Calculated properties

[r²SCAN+rVV10] Pb3 Sn1 (P-4m2): cell volume = 158.0 Å³, number of atoms in the cell = 4, volume per atom = 39.49 Å³
[MACE-MPA-0 (machine-learned potential)] Ge3 Ni1 Pt2 Ti3 (Imm2): cell volume (18 atoms) = 309.0 Å³
[DFT-PBE] InAlPAs (P3m1): cell volume = 198.9 Å³, number of formula units Z = 2, volume per atom = 24.86 Å³
[MACE-MPA-0 (machine-learned potential)] C3 Ti2 V1 (I4/mmm): cell volume = 117.4 Å³, number of formula units Z = 2, volume per atom = 9.781 Å³
[MACE-MPA-0+D3(BJ) (machine-learned potential)] Mg3CdO4 (P-43m): cell volume = 103.4 Å³, number of formula units Z = 1
[DFT-HSE06] AlAsO3 (aluminum arsenite) (Pnma): cell volume = 195.8 Å³, number of formula units Z = 4
[r²SCAN+rVV10] CaCuGa6 (P4/mmm): cell volume = 144.2 Å³, number of atoms in the cell = 8, volume per atom = 18.02 Å³
[r²SCAN+rVV10] Au2 Ca1 Sb2 Sr1 (P-3m1): cell volume = 158.0 Å³, number of formula units Z = 1
[DFT-r2SCAN] Ca1 F6 Ir1 (R-3): cell volume (hexagonal axes, 24 atoms) = 358.8 Å³, volume per atom = 14.95 Å³
[r²SCAN+rVV10] ZnIn2Se4 (R3m): cell volume (hexagonal axes) = 547.9 Å³, number of formula units Z = 3
[DFT-r2SCAN] As3 C3 Ta4 V2 (C2/c): cell volume (48 atoms) = 646.6 Å³
[CHGNet 0.3.0 (machine-learned potential)] BeO (F-43m): cell volume (Z = 4) = 56.05 Å³
[r²SCAN+U] FeTiO3 (iron(II) titanate) (Pna2_1): cell volume = 204.6 Å³, number of atoms in the cell = 20
[r²SCAN+rVV10] Ba1 Mg2 P2 (P-3m1): cell volume (5 atoms) = 124.5 Å³
[DFT-r2SCAN] RuBe2 (P-62m): cell volume (Z = 3) = 85.50 Å³
[r²SCAN+rVV10] Cl6 Po1 Rb2 (P4_2/m): cell volume (Z = 2) = 644.8 Å³
[DFT-r2SCAN] Cs2Zn3Se4 (Ibam): cell volume = 1040 Å³, number of atoms in the cell = 36
[PET-OMat-S (machine-learned potential)] Ga1 Pt2 Zn1 (I4/mmm): cell volume (8 atoms) = 118.9 Å³
[DFT-r2SCAN] NaLi3Pb2O6 (C2/m): cell volume = 275.5 Å³, number of formula units Z = 2
[DFT-r2SCAN] As2 Ni1 Tm2 (P6_3/mmc): cell volume (10 atoms) = 196.6 Å³, volume per atom = 19.66 Å³
[vdW-DF2] Hg1 Pb1 S1 Te1 (R3m): cell volume (hexagonal axes) = 468.7 Å³, number of atoms in the cell = 12, volume per atom = 39.06 Å³
[DFT-r2SCAN] Ba2 In1 Sn2 (C2/m): cell volume = 720.0 Å³, number of formula units Z = 4
[DFT (LDA)] KGaF4 (potassium tetrafluorogallate) (I-4m2): cell volume = 171.9 Å³, number of formula units Z = 2
[PET-OMat-S (machine-learned potential)] CdSe (cadmium selenide) (Fm-3m): cell volume = 189.9 Å³, number of atoms in the cell = 8
[MACE-MPA-0 (machine-learned potential)] Pt3Pd2Ni3Si4 (Pm): cell volume = 161.2 Å³, number of formula units Z = 1
[DFT-r2SCAN] B2 RuGa: cell volume (Z = 1) = 26.96 Å³
[PET-OMAD-S (machine-learned potential)] Li2O (Pn-3m): cell volume = 71.04 Å³, number of formula units Z = 2, volume per atom = 11.84 Å³
[DFT-HSE06] GdSi (gadolinium monosilicide) (Pnma): cell volume = 178.2 Å³, number of atoms in the cell = 8
[DFT-PBEsol] Al1 Se3 Y1 (Imma): cell volume (20 atoms) = 458.6 Å³, volume per atom = 22.93 Å³
[DFT-PBE] Ge1 O6 Si2 (C222): cell volume = 267.1 Å³, number of formula units Z = 2
[DFT-PBE] Al1 B1 C1 (P2_1/m): cell volume = 55.50 Å³, number of atoms in the cell = 6, volume per atom = 9.250 Å³
[PET-OMat-S (machine-learned potential)] Nb1 Sn8 Ta3 (P422): cell volume = 274.6 Å³, number of formula units Z = 1, volume per atom = 22.88 Å³